| Compound | Space group | System | Functional | Remark | Result |
|---|---|---|---|---|---|
| amorphous Ti$_{0.6}$Sc$_{0.4}$O$_{1.8}$ in contact with 4H-SiC | - | - | r²SCAN with hybrid band edges | a learned potential made the glass | VBO (semiconductor relative to the insulator) 2.041 eV |
| scheelite HfGeO$_{4}$ | - | terbium substituting for hafnium (Tb$_\text{Hf}$) | r²SCAN with HSE06 band edges | 4f levels left out | (0/−1) thermodynamic transition level above the valence band edge 0.98 eV; (0/−1) thermodynamic transition level below the conduction band edge 5.23 eV |
| KTl2CaCl5 | Cmc21 | - | r²SCAN+rVV10 | - | occupied Cl 3p band centre relative to the VBM -1.81 eV |
| Cu$_{2}$CdSiSe$_{3}$S | Cm | - | r2SCAN | signs depend on the cell's orientation | nonlinear optical coefficient d$_{32}$ 34.2 pm/V; nonlinear optical coefficient d$_{31}$ -14.0 pm/V; nonlinear optical coefficient d$_{33}$ 10.9 pm/V; nonlinear optical coefficient d$_{13}$ -2.13 pm/V; nonlinear optical coefficient d$_{12}$ 0.74 pm/V; nonlinear optical coefficient d$_{11}$ -0.33 pm/V |
| Pb$_{2}$HfO$_{4}$ | P4$_{2}$/mbc | - | r2SCAN | - | self-trapping energy of the hole polaron 0.20 eV; energy of the self-trapped hole level above the valence band maximum 0.93 eV |
| YAl$_{4}$Sn | F$\bar{4}$3m | neutral vacancy on the tin sublattice (V$_\text{Sn}$), 48-atom cell, from the pure elements | PET-OMat-S (machine-learned potential) | - | defect formation energy 0.9 eV |
| K$_{2}$Ni$_{2}$NpSe$_{4}$ | C2/m | - | HSE06 | - | calculated energy gap for one spin direction 2.65 eV |
| CrV5O12 | C2 | - | r²SCAN+U | - | bulk modulus K 77 GPa |